We ran DFT-LDA on KO3Cl phase II (space group R3m) and found that its volume of the unit cell (hexagonal axes, 15 atoms) is 220.1 Å³.
When V3Co (space group Pm-3n) is calculated with DFT (PBEsol), the volume of the unit cell (Z = 2) is 96.52 Å³.
When YCu$_2$GeAs (space group I4mm, No. 107) is calculated with MACE-MPA-0 (machine-learned potential), the volume of the unit cell (10 atoms) is 171.6 Å³.
When Cu$_4$In$_3$Sn$_2$Sb (space group P3m1, No. 156) is calculated with DFT (PBEsol), the volume of the unit cell (10 atoms) is 199.2 Å³.
We ran r2SCAN meta-GGA on ScCuSb (space group R3m, No. 160) and found that its volume of the unit cell (hexagonal axes, 18 atoms) is 359.3 Å³.
When sodium bromate (space group P2$_1$3, No. 198) is calculated with r2SCAN meta-GGA, the volume of the unit cell is 295.4 Å³ and the number of formula units Z is 4.
We ran DFT (PBEsol) on SrAg$_2$Au (space group I4/mmm, No. 139) and found that its volume of the unit cell (Z = 2) is 167.9 Å³.
We ran DFT (PBEsol) on Nb$_2$CoIr (space group P4/mmm, No. 123) and found that its volume of the unit cell (Z = 1) is 58.62 Å³.
When Sc4Ti2N (space group I4/mmm) is calculated with PET-OMat-S (machine-learned potential), the volume of the unit cell is 287.5 Å³ and the number of formula units Z is 2.
We ran MACE-MPA-0+D3(BJ) (machine-learned potential) on KLiMgSe$_2$ (space group I-4m2, No. 119) and found that its volume of the unit cell is 244.8 Å³ and its number of formula units Z is 2.
When Na3CoCr3S8 (space group R-3m) is calculated with r2SCAN meta-GGA, the volume of the unit cell (hexagonal axes, Z = 3) is 827.6 Å³.
When NaAgSe (space group Cmme, No. 67) is calculated with MACE-MPA-0 (machine-learned potential) (remark: doubtful: it relaxed to a cell whose proportions differ from the given one's by over 8%), the volume of the unit cell is 339.4 Å³ and the number of formula units Z is 4.
When Ga$_5$AlP$_6$ (space group Cm, No. 8) is calculated with DFT (PBEsol), the volume of the unit cell is 483.5 Å³ and the number of atoms in the cell is 24.
When Hf$_3$Zn$_2$In (space group P4/mmm, No. 123) is calculated with HSE06 hybrid DFT, the volume of the unit cell is 115.4 Å³ and the number of atoms in the cell is 6.
When rhombohedral double perovskite Ba$_2$BiTaO$_6$ is calculated with DFT (PBEsol), the volume of the unit cell (hexagonal axes, Z = 3) is 470.2 Å³.
We ran r2SCAN meta-GGA on La2BiH3 (space group P-3m1) and found that its volume of the unit cell (Z = 1) is 114.0 Å³ and its volume per atom is 19.00 Å³.
We ran r2SCAN meta-GGA on LiH$_3$N$_3$C$_3$Se$_3$Cl (space group R3m, No. 160) and found that its volume of the unit cell (hexagonal axes, 42 atoms) is 764.8 Å³ and its volume per atom is 18.21 Å³.
When TiTaO$_4$ (space group Cmmm, No. 65) is calculated with SevenNet-l3i5 (machine-learned potential), the volume of the unit cell is 137.6 Å³ and the number of formula units Z is 2.
When CaCu$_2$Si$_2$ (space group I4/mmm, No. 139) is calculated with DFT-LDA, the volume of the unit cell is 153.4 Å³ and the number of formula units Z is 2.
When CsCl-type TiCo is calculated with EAM (force field), the volume of the unit cell (Z = 1) is 28.36 Å³.
When Au$_5$AgSb (space group P4/mmm, No. 123) is calculated with DFT (PBEsol), the volume of the unit cell is 133.7 Å³, the number of atoms in the cell is 7 and the volume per atom is 19.09 Å³.
When Pt$_3$Cu$_3$SnSb (space group Pmm2, No. 25) is calculated with DFT (PBE), the volume of the unit cell is 128.0 Å³, the number of formula units Z is 1 and the volume per atom is 16.01 Å³.
When NbCrN$_2$ (space group Pmm2, No. 25) is calculated with DFT (PBEsol), the volume of the unit cell is 37.12 Å³ and the number of atoms in the cell is 4.
We ran PET-MAD-S 1.6 (machine-learned potential) on alpha-chromium and found that its volume of the unit cell (2 atoms) is 22.89 Å³.
We ran BEEF-vdW on Zr$_2$Sn$_3$S$_4$Se$_6$ (space group P3m1, No. 156) and found that its volume of the unit cell is 412.1 Å³, its number of atoms in the cell is 15 and its volume per atom is 27.48 Å³.
When BaPtSi (space group P213) is calculated with r2SCAN+rVV10, the volume of the unit cell is 293.9 Å³ and the number of atoms in the cell is 12.
We ran r2SCAN meta-GGA on LaYRh$_6$H$_2$ (space group Fm-3m, No. 225) and found that its volume of the unit cell (40 atoms) is 551.6 Å³.
When Ti3AlC (space group Pm-3m) is calculated with PET-OMat-S (machine-learned potential), the volume of the unit cell is 72.97 Å³ and the number of atoms in the cell is 5.
We ran EAM (force field) on Ti$_3$Ni (space group P4/mmm, No. 123) and found that its volume of the unit cell is 63.87 Å³ and its number of atoms in the cell is 4.
When LiFeRh2O5 (space group P21/m) is calculated with r2SCAN+U, the volume of the unit cell is 191.0 Å³ and the number of formula units Z is 2.
When Cs$_2$AgF$_4$ (space group Cmce, No. 64) is calculated with PBE0, the volume of the unit cell is 618.5 Å³ and the number of atoms in the cell is 28.
We ran r2SCAN meta-GGA on Ruddlesden-Popper strontium orthotitanate (space group I4/mmm, No. 139) and found that its volume of the unit cell is 191.3 Å³, its number of formula units Z is 2 and its volume per atom is 13.66 Å³.